iron niobium oxide FeNb₂O₇ [P1] | r2SCAN+U+rVV10 | calculated band gap 0.64 eV